Simulation summary

crystal; symmetry; functional; n-type carrier mobility at 600 K computed with AMSET [cm² V⁻¹ s⁻¹]; peak n-type thermoelectric power factor S²σ at 600 K from AMSET [μW/(cm K²)]; thermoelectric power from AMSET for 10¹⁹ electrons/cm³ at 600 K [μV K⁻¹]; zT_max (n-type, 600 K, assumed κ_lat); AMSET-calculated n-type mobility at 600 K along the axis with the second-highest mobility [cm² V⁻¹ s⁻¹]; electron POP scattering rate at 600 K (undoped crystal) [per ps]
2H-molybdenum(IV) telluride; No. 194; AMSET without the carriers' screening of phonons (r²SCAN's bands fitted to HSE06's, with spin-orbit coupling); 184; 111.5; -487; 2.85; 188; 13.0